Within r²SCAN, Si5C3Sn2 (No. 8) is found to have a unit cell volume of 321.8 Å³ and a number of atoms in the cell of 20.